When tetragonal Cd3BeSe4 (space group I-42m, tetragonal) is calculated with HSE06+D3, the calculated least direct gap is 2.16 eV and the density is 5.66 g/cm³.
We ran r2SCANh on monoclinic Bi3AlO6 (space group P2_1, monoclinic) and found that its calculated least direct gap is 4.02 eV and its density is 8.05 g/cm³.
We ran HSE06 on monoclinic GeSi2As3 (space group C2/m, monoclinic) and found that its calculated least direct gap is 1.43 eV and its calculated band gap with spin-orbit coupling is 1.32 eV.
We ran r2SCANh on NaI (space group Fm-3m) and found that its calculated least direct gap is 4.99 eV. As measured, it has a band gap of 5.8 eV.
When Tl2PbSnF6 (space group P1) is calculated with HSE06, the calculated least direct gap is 4.21 eV, the calculated band gap with spin-orbit coupling is 3.65 eV and the calculated least direct gap with spin-orbit coupling is 4.06 eV.
We ran HSE06 on rhombohedral Fe3NbV2(PO4)6 (space group R3, rhombohedral) and found that its calculated least direct gap is 1.63 eV.
When monoclinic InVO2F4 (space group P2_1/m, monoclinic) is calculated with HSE06, the calculated least direct gap is 5.10 eV and the calculated band gap with spin-orbit coupling is 5.07 eV.
When orthorhombic KCuCl3 (space group Cmcm, orthorhombic) is calculated with r2SCAN+U, the calculated least direct gap is 0.95 eV.
When C9H4N3OSTl (space group P21/c) is calculated with HSE06, the calculated least direct gap is 3.13 eV, the calculated band gap with spin-orbit coupling is 2.87 eV and the calculated least direct gap with spin-orbit coupling is 3.12 eV.